First-principles data

## CoNi2IrAl4 (Pmmm)
HSE06 results
conventional cell volume (Z = 1): 96.68 Å³
volume per atom: 12.08 Å³

## Nb4Ta4SiCN4 (C222)
MACE-MPA-0 (machine-learned potential) results
conventional cell volume (28 atoms): 363.9 Å³

## β-silicon nitride
PBEsol results
conventional cell volume: 146.7 Å³
number of atoms in the cell: 14
volume per atom: 10.48 Å³

## NbBa2N3 (C2/c)
HSE06 results
conventional cell volume: 962.4 Å³
number of atoms in the cell: 48
volume per atom: 20.05 Å³

## Ir5Mo4Ge (P2_1)
r2SCAN results
conventional cell volume (Z = 8): 1197 Å³
volume per atom: 14.96 Å³

## Ti2NiAl5 (P2)
EAM (force field) results
conventional cell volume (8 atoms): 130.4 Å³

## hexagonal terbium indate (P6_3cm)
PBEsol results
conventional cell volume: 419.4 Å³
number of atoms in the cell: 30

## EuCo9Si2 (I41/amd)
r2SCAN results
conventional cell volume: 593.8 Å³
number of atoms in the cell: 48

## CeCs2I6 (Fm-3m)
SevenNet-0 (machine-learned potential) results
conventional cell volume (36 atoms): 1851 Å³

## CaAl2 (Imma)
r2SCAN results
conventional cell volume: 271.3 Å³
number of atoms in the cell: 12

## RhTa3Hf2 (R-3m)
PBEsol results
conventional cell volume (hexagonal axes, Z = 3): 334.1 Å³
volume per atom: 18.56 Å³

## PtPdSi2S6 (Cm)
rev-vdW-DF2 results
conventional cell volume: 414.6 Å³
number of atoms in the cell: 20

## Sr2HfTiO6 (I4/m)
PET-MAD-S 1.6+D3(BJ) (machine-learned potential) results
conventional cell volume: 253.1 Å³
number of formula units Z: 2
volume per atom: 12.65 Å³

## AlGa2P2As (P3m1)
PBEsol results
conventional cell volume (Z = 1): 126.1 Å³

## AlCdAsSe (R3m)
PET-OMAD-S (machine-learned potential) results
conventional cell volume (hexagonal axes): 301.4 Å³
number of formula units Z: 3

## Fe2Cu (Fmmm)
r2SCAN results
conventional cell volume: 421.2 Å³
number of formula units Z: 12